DFT results

Q: What does r2SCAN+U, with Eu²⁺ and U = 5 eV give for EuZr(PO$_4$)$_2$ (C2/m)?
A: The position of the lowest empty 4f level by r2SCAN+U is 13.1 eV and the position of the highest filled 4f level by r2SCAN+U is 2.3 eV.